crystal, functional, energy spacing ΔE between the α- and β-spin valence-band tops [eV]
elpasolite Cs2EuF6Na, DFT-r2SCAN, 1.89